{"compound": "filled skutterudite ThRu4P12", "method": "r2SCAN", "heat capacity at 50 K and constant volume [J/(mol K)]": 39, "heat capacity at 100 K and constant volume [J/(mol K)]": 136, "heat capacity at 200 K and constant volume [J/(mol K)]": 292, "heat capacity at 298 K and constant volume [J/(mol K)]": 355, "heat capacity at 600 K and constant volume [J/(mol K)]": 405, "heat capacity at 1000 K and constant volume [J/(mol K)]": 416}
{"compound": "trigonal BaY6Si3B6O24F2", "space_group": "P3m1", "method": "r2SCAN", "heat capacity at 50 K and constant volume [J/(mol K)]": 76, "heat capacity at 100 K and constant volume [J/(mol K)]": 235, "heat capacity at 200 K and constant volume [J/(mol K)]": 491, "heat capacity at 298 K and constant volume [J/(mol K)]": 659, "heat capacity at 600 K and constant volume [J/(mol K)]": 903, "heat capacity at 1000 K and constant volume [J/(mol K)]": 987}
{"compound": "CdI2-type germanium diiodide (GeI2)", "method": "r²SCAN+rVV10", "heat capacity at 50 K and constant volume [J/(mol K)]": 48.6, "heat capacity at 100 K and constant volume [J/(mol K)]": 66.0, "heat capacity at 200 K and constant volume [J/(mol K)]": 72.3, "heat capacity at 298 K and constant volume [J/(mol K)]": 73.8, "heat capacity at 600 K and constant volume [J/(mol K)]": 74.4, "heat capacity at 1000 K and constant volume [J/(mol K)]": 74.7}
{"compound": "triclinic BiB4O6(OH)3", "space_group": "P-1", "method": "r²SCAN+rVV10", "heat capacity at 50 K and constant volume [J/(mol K)]": 41, "heat capacity at 100 K and constant volume [J/(mol K)]": 87, "heat capacity at 200 K and constant volume [J/(mol K)]": 158, "heat capacity at 298 K and constant volume [J/(mol K)]": 214, "heat capacity at 600 K and constant volume [J/(mol K)]": 316, "heat capacity at 1000 K and constant volume [J/(mol K)]": 367}
{"compound": "orthorhombic YNiSn", "space_group": "Pnma", "method": "r2SCAN", "heat capacity at 50 K and constant volume [J/(mol K)]": 26.7, "heat capacity at 100 K and constant volume [J/(mol K)]": 54.0, "heat capacity at 200 K and constant volume [J/(mol K)]": 68.7, "heat capacity at 298 K and constant volume [J/(mol K)]": 72.0, "heat capacity at 600 K and constant volume [J/(mol K)]": 74.1, "heat capacity at 1000 K and constant volume [J/(mol K)]": 74.7}
{"compound": "orthorhombic Gd(SeO3)Cl", "space_group": "Pnma", "method": "r2SCAN", "heat capacity at 50 K and constant volume [J/(mol K)]": 37.2, "heat capacity at 100 K and constant volume [J/(mol K)]": 71.4, "heat capacity at 200 K and constant volume [J/(mol K)]": 105.0, "heat capacity at 298 K and constant volume [J/(mol K)]": 121.8, "heat capacity at 600 K and constant volume [J/(mol K)]": 140.4, "heat capacity at 1000 K and constant volume [J/(mol K)]": 145.8}
{"compound": "tetragonal AgCuZnGeTe4", "space_group": "I-4", "method": "r²SCAN+rVV10", "heat capacity at 50 K and constant volume [J/(mol K)]": 89.6, "heat capacity at 100 K and constant volume [J/(mol K)]": 151.2, "heat capacity at 200 K and constant volume [J/(mol K)]": 184.8, "heat capacity at 298 K and constant volume [J/(mol K)]": 192.8, "heat capacity at 600 K and constant volume [J/(mol K)]": 197.6, "heat capacity at 1000 K and constant volume [J/(mol K)]": 199.2}
{"compound": "hexagonal CrNb4S8", "space_group": "P63/mmc", "method": "r2SCAN", "heat capacity at 50 K and constant volume [J/(mol K)]": 34, "heat capacity at 100 K and constant volume [J/(mol K)]": 121, "heat capacity at 200 K and constant volume [J/(mol K)]": 237, "heat capacity at 298 K and constant volume [J/(mol K)]": 280, "heat capacity at 600 K and constant volume [J/(mol K)]": 312, "heat capacity at 1000 K and constant volume [J/(mol K)]": 320}
{"compound": "Ba3Sb2O6", "space_group": "P-1", "method": "r2SCAN", "heat capacity at 50 K and constant volume [J/(mol K)]": 86, "heat capacity at 100 K and constant volume [J/(mol K)]": 150, "heat capacity at 200 K and constant volume [J/(mol K)]": 208, "heat capacity at 298 K and constant volume [J/(mol K)]": 235, "heat capacity at 600 K and constant volume [J/(mol K)]": 262, "heat capacity at 1000 K and constant volume [J/(mol K)]": 270}
{"compound": "CaZn2As2", "space_group": "P-3m1", "method": "r2SCAN", "heat capacity at 50 K and constant volume [J/(mol K)]": 39.5, "heat capacity at 100 K and constant volume [J/(mol K)]": 85.0, "heat capacity at 200 K and constant volume [J/(mol K)]": 112.0, "heat capacity at 298 K and constant volume [J/(mol K)]": 119.0, "heat capacity at 600 K and constant volume [J/(mol K)]": 123.0, "heat capacity at 1000 K and constant volume [J/(mol K)]": 124.0}
{"compound": "Ba4In2Te2S5", "space_group": "P4/mbm", "method": "r²SCAN+rVV10", "heat capacity at 50 K and constant volume [J/(mol K)]": 139, "heat capacity at 100 K and constant volume [J/(mol K)]": 235, "heat capacity at 200 K and constant volume [J/(mol K)]": 294, "heat capacity at 298 K and constant volume [J/(mol K)]": 309, "heat capacity at 600 K and constant volume [J/(mol K)]": 320, "heat capacity at 1000 K and constant volume [J/(mol K)]": 322}
{"compound": "ZnAl4As4Se", "space_group": "R3m", "method": "r2SCAN", "heat capacity at 50 K and constant volume [J/(mol K)]": 56, "heat capacity at 100 K and constant volume [J/(mol K)]": 125, "heat capacity at 200 K and constant volume [J/(mol K)]": 197, "heat capacity at 298 K and constant volume [J/(mol K)]": 223, "heat capacity at 600 K and constant volume [J/(mol K)]": 242, "heat capacity at 1000 K and constant volume [J/(mol K)]": 247}
{"compound": "trigonal TlAs2O6", "space_group": "P-31m", "method": "r2SCAN", "heat capacity at 50 K and constant volume [J/(mol K)]": 28.8, "heat capacity at 100 K and constant volume [J/(mol K)]": 60.3, "heat capacity at 200 K and constant volume [J/(mol K)]": 119.7, "heat capacity at 298 K and constant volume [J/(mol K)]": 158.4, "heat capacity at 600 K and constant volume [J/(mol K)]": 203.4, "heat capacity at 1000 K and constant volume [J/(mol K)]": 216.0}
{"compound": "rhombohedral MgHgSe2", "space_group": "R3m", "method": "r²SCAN+rVV10", "heat capacity at 50 K and constant volume [J/(mol K)]": 40.8, "heat capacity at 100 K and constant volume [J/(mol K)]": 68.4, "heat capacity at 200 K and constant volume [J/(mol K)]": 88.8, "heat capacity at 298 K and constant volume [J/(mol K)]": 94.4, "heat capacity at 600 K and constant volume [J/(mol K)]": 98.4, "heat capacity at 1000 K and constant volume [J/(mol K)]": 99.2}
{"compound": "trigonal InAlVF6", "space_group": "P312", "method": "r²SCAN+U", "heat capacity at 50 K and constant volume [J/(mol K)]": 47.7, "heat capacity at 100 K and constant volume [J/(mol K)]": 90.0, "heat capacity at 200 K and constant volume [J/(mol K)]": 153.0, "heat capacity at 298 K and constant volume [J/(mol K)]": 184.5, "heat capacity at 600 K and constant volume [J/(mol K)]": 212.4, "heat capacity at 1000 K and constant volume [J/(mol K)]": 220.5}
{"compound": "monoclinic SrMg3(P2O7)2", "space_group": "P21/c", "method": "r2SCAN", "heat capacity at 50 K and constant volume [J/(mol K)]": 40, "heat capacity at 100 K and constant volume [J/(mol K)]": 130, "heat capacity at 200 K and constant volume [J/(mol K)]": 268, "heat capacity at 298 K and constant volume [J/(mol K)]": 354, "heat capacity at 600 K and constant volume [J/(mol K)]": 471, "heat capacity at 1000 K and constant volume [J/(mol K)]": 517}
{"compound": "tetragonal CuMg2GaSe4", "space_group": "I-42m", "method": "r2SCAN", "heat capacity at 50 K and constant volume [J/(mol K)]": 63.2, "heat capacity at 100 K and constant volume [J/(mol K)]": 123.2, "heat capacity at 200 K and constant volume [J/(mol K)]": 172.0, "heat capacity at 298 K and constant volume [J/(mol K)]": 185.6, "heat capacity at 600 K and constant volume [J/(mol K)]": 196.0, "heat capacity at 1000 K and constant volume [J/(mol K)]": 198.4}
{"compound": "phoenicochroite (basic lead chromate) (Pb2CrO5)", "method": "r2SCAN", "heat capacity at 50 K and constant volume [J/(mol K)]": 60.0, "heat capacity at 100 K and constant volume [J/(mol K)]": 96.0, "heat capacity at 200 K and constant volume [J/(mol K)]": 136.0, "heat capacity at 298 K and constant volume [J/(mol K)]": 157.6, "heat capacity at 600 K and constant volume [J/(mol K)]": 184.8, "heat capacity at 1000 K and constant volume [J/(mol K)]": 193.6}
{"compound": "KCuPO4", "space_group": "Cmce", "method": "r2SCAN", "heat capacity at 50 K and constant volume [J/(mol K)]": 28.0, "heat capacity at 100 K and constant volume [J/(mol K)]": 61.6, "heat capacity at 200 K and constant volume [J/(mol K)]": 100.1, "heat capacity at 298 K and constant volume [J/(mol K)]": 123.2, "heat capacity at 600 K and constant volume [J/(mol K)]": 154.7, "heat capacity at 1000 K and constant volume [J/(mol K)]": 166.6}
{"compound": "orthorhombic Hg3CdS4", "space_group": "Pmn21", "method": "r²SCAN+rVV10", "heat capacity at 50 K and constant volume [J/(mol K)]": 84.8, "heat capacity at 100 K and constant volume [J/(mol K)]": 129.6, "heat capacity at 200 K and constant volume [J/(mol K)]": 173.6, "heat capacity at 298 K and constant volume [J/(mol K)]": 187.2, "heat capacity at 600 K and constant volume [J/(mol K)]": 196.0, "heat capacity at 1000 K and constant volume [J/(mol K)]": 198.4}
{"compound": "Ba2CuZn2P3", "space_group": "P63/mmc", "method": "r2SCAN", "heat capacity at 50 K and constant volume [J/(mol K)]": 66.4, "heat capacity at 100 K and constant volume [J/(mol K)]": 130.4, "heat capacity at 200 K and constant volume [J/(mol K)]": 176.0, "heat capacity at 298 K and constant volume [J/(mol K)]": 188.0, "heat capacity at 600 K and constant volume [J/(mol K)]": 196.8, "heat capacity at 1000 K and constant volume [J/(mol K)]": 198.4}
{"compound": "trigonal CaBiRuO6", "space_group": "P-31c", "method": "r2SCAN", "heat capacity at 50 K and constant volume [J/(mol K)]": 27.9, "heat capacity at 100 K and constant volume [J/(mol K)]": 71.1, "heat capacity at 200 K and constant volume [J/(mol K)]": 138.6, "heat capacity at 298 K and constant volume [J/(mol K)]": 174.6, "heat capacity at 600 K and constant volume [J/(mol K)]": 209.7, "heat capacity at 1000 K and constant volume [J/(mol K)]": 218.7}
{"compound": "Dy2Co(SO4)2(TeO3)2", "space_group": "P-1", "method": "r²SCAN+U", "heat capacity at 50 K and constant volume [J/(mol K)]": 76, "heat capacity at 100 K and constant volume [J/(mol K)]": 178, "heat capacity at 200 K and constant volume [J/(mol K)]": 300, "heat capacity at 298 K and constant volume [J/(mol K)]": 370, "heat capacity at 600 K and constant volume [J/(mol K)]": 464, "heat capacity at 1000 K and constant volume [J/(mol K)]": 500}
{"compound": "orthorhombic ErRhSi", "space_group": "Pnma", "method": "r2SCAN", "heat capacity at 50 K and constant volume [J/(mol K)]": 21.9, "heat capacity at 100 K and constant volume [J/(mol K)]": 45.3, "heat capacity at 200 K and constant volume [J/(mol K)]": 63.6, "heat capacity at 298 K and constant volume [J/(mol K)]": 69.3, "heat capacity at 600 K and constant volume [J/(mol K)]": 73.5, "heat capacity at 1000 K and constant volume [J/(mol K)]": 74.4}
{"compound": "rhombohedral SrCu2Ga", "space_group": "R-3m", "method": "r2SCAN", "heat capacity at 50 K and constant volume [J/(mol K)]": 40.4, "heat capacity at 100 K and constant volume [J/(mol K)]": 73.6, "heat capacity at 200 K and constant volume [J/(mol K)]": 91.6, "heat capacity at 298 K and constant volume [J/(mol K)]": 96.0, "heat capacity at 600 K and constant volume [J/(mol K)]": 98.8, "heat capacity at 1000 K and constant volume [J/(mol K)]": 99.6}
{"compound": "tetragonal Li2CdZrF8", "space_group": "I-4", "method": "r2SCAN", "heat capacity at 50 K and constant volume [J/(mol K)]": 38, "heat capacity at 100 K and constant volume [J/(mol K)]": 106, "heat capacity at 200 K and constant volume [J/(mol K)]": 204, "heat capacity at 298 K and constant volume [J/(mol K)]": 247, "heat capacity at 600 K and constant volume [J/(mol K)]": 284, "heat capacity at 1000 K and constant volume [J/(mol K)]": 294}
{"compound": "orthorhombic lithium magnesium germanate (Li2MgGeO4)", "space_group": "Pmn21", "method": "r2SCAN", "heat capacity at 50 K and constant volume [J/(mol K)]": 11.2, "heat capacity at 100 K and constant volume [J/(mol K)]": 40.8, "heat capacity at 200 K and constant volume [J/(mol K)]": 102.4, "heat capacity at 298 K and constant volume [J/(mol K)]": 140.0, "heat capacity at 600 K and constant volume [J/(mol K)]": 180.8, "heat capacity at 1000 K and constant volume [J/(mol K)]": 192.0}
{"compound": "tetragonal LiCoAs", "space_group": "P4/nmm", "method": "r2SCAN", "heat capacity at 50 K and constant volume [J/(mol K)]": 11.7, "heat capacity at 100 K and constant volume [J/(mol K)]": 34.8, "heat capacity at 200 K and constant volume [J/(mol K)]": 59.4, "heat capacity at 298 K and constant volume [J/(mol K)]": 67.2, "heat capacity at 600 K and constant volume [J/(mol K)]": 72.9, "heat capacity at 1000 K and constant volume [J/(mol K)]": 74.1}
{"compound": "rhombohedral KV(SO4)2", "space_group": "R-3", "method": "r²SCAN+U", "heat capacity at 50 K and constant volume [J/(mol K)]": 40, "heat capacity at 100 K and constant volume [J/(mol K)]": 91, "heat capacity at 200 K and constant volume [J/(mol K)]": 155, "heat capacity at 298 K and constant volume [J/(mol K)]": 196, "heat capacity at 600 K and constant volume [J/(mol K)]": 257, "heat capacity at 1000 K and constant volume [J/(mol K)]": 282}
{"compound": "monoclinic TiGeTe6", "space_group": "C2/m", "method": "r²SCAN+rVV10", "heat capacity at 50 K and constant volume [J/(mol K)]": 93.6, "heat capacity at 100 K and constant volume [J/(mol K)]": 152.8, "heat capacity at 200 K and constant volume [J/(mol K)]": 184.8, "heat capacity at 298 K and constant volume [J/(mol K)]": 192.8, "heat capacity at 600 K and constant volume [J/(mol K)]": 197.6, "heat capacity at 1000 K and constant volume [J/(mol K)]": 199.2}
{"compound": "YFeCo3B", "space_group": "P6/mmm", "method": "r2SCAN", "heat capacity at 50 K and constant volume [J/(mol K)]": 25.8, "heat capacity at 100 K and constant volume [J/(mol K)]": 73.2, "heat capacity at 200 K and constant volume [J/(mol K)]": 115.8, "heat capacity at 298 K and constant volume [J/(mol K)]": 131.4, "heat capacity at 600 K and constant volume [J/(mol K)]": 144.6, "heat capacity at 1000 K and constant volume [J/(mol K)]": 147.6}
{"compound": "Ba5Ir2O9", "space_group": "P321", "method": "r2SCAN", "heat capacity at 50 K and constant volume [J/(mol K)]": 93, "heat capacity at 100 K and constant volume [J/(mol K)]": 179, "heat capacity at 200 K and constant volume [J/(mol K)]": 286, "heat capacity at 298 K and constant volume [J/(mol K)]": 336, "heat capacity at 600 K and constant volume [J/(mol K)]": 381, "heat capacity at 1000 K and constant volume [J/(mol K)]": 392}